Computed values

## BaFr2O6P2 (space group R-3m)
HSE06 results
calculated minimum direct band gap: 6.01 eV
calculated SOC-corrected band gap: 5.67 eV
calculated minimum vertical band gap in the presence of SOC: 5.99 eV